{"formula": "Ti5SbSe3", "sg": "Cm", "xc": "r2SCAN+D3", "theoretical E_g [eV]": 0.00}
{"formula": "C6H4BaN2O5", "sg": "P-1", "xc": "r2SCAN+rVV10", "stiffness coefficient c24 [GPa]": -4.4, "stiffness coefficient c25 [GPa]": -0.8, "stiffness coefficient c26 [GPa]": 0.6, "stiffness coefficient c34 [GPa]": -14.1, "stiffness coefficient c35 [GPa]": -3.1, "stiffness coefficient c36 [GPa]": 2.9}
{"formula": "CaTe2O5", "sg": "P21/c", "case": "(010) surface, ending in O (out of TeO) over Ca, Te, Te (out of TeO) and O", "xc": "r2SCAN", "surface formation energy [J/m2]": 0.48}
{"formula": "NiSi (nickel monosilicide)", "sg": "Pmmn", "case": "sheared by +3% between the [010] and [100] axes", "xc": "LDA", "lowest ω_opt(Γ) (< 0 if imaginary) [cm^-1]": 175.5}